[PET-OMAD-S+D3(BJ) (machine-learned potential)] ClF3 (Cmc21): cell volume V (Z = 4) = 248.8 Å³, volume per atom = 15.55 Å³
[LDA] SnTaS3Se (P3m1): volume of the unit cell = 123.5 Å³, number of formula units Z = 1
[r²SCAN+rVV10] rhombohedral Bi₂SeCl (R3̄m): unit cell volume (hexagonal axes) = 748.3 Å³, number of atoms in the cell = 24, volume per atom = 31.18 Å³
[LDA] tetragonal CaRb₂Cl₂I₂ (I4/mmm): unit cell volume = 481.8 Å³, number of formula units Z = 2, volume per atom = 34.41 Å³
[PET-OMat-S (machine-learned potential)] AuGaSTe (Pm): cell volume V (8 atoms) = 228.1 Å³
[r²SCAN+rVV10] Zn2TeS (I-42d): conventional cell volume = 373.9 Å³, number of formula units Z = 4, volume per atom = 23.37 Å³
[r²SCAN] rhombohedral InFeZnO₄ (R3m): conventional cell volume (hexagonal axes, Z = 3) = 247.8 Å³
[r²SCAN] brannerite-type zinc metavanadate: unit cell volume = 200.3 Å³, number of atoms in the cell = 18, volume per atom = 11.13 Å³
[r²SCAN+rVV10] hexagonal YN (yttrium mononitride) (P6₃/mmc): volume of the unit cell = 68.12 Å³, number of formula units Z = 2
[r²SCAN] trigonal ScGdTeO₆ (P321): cell volume (Z = 3) = 350.5 Å³
[r²SCAN] monoclinic Mo₇Nb₃ (C2/m): conventional cell volume = 325.0 Å³, number of formula units Z = 2, volume per atom = 16.25 Å³
[r²SCAN] rhombohedral Cu₃LiS₈ (R3̄): volume of the unit cell (hexagonal axes) = 592.2 Å³, number of atoms in the cell = 36, volume per atom = 16.45 Å³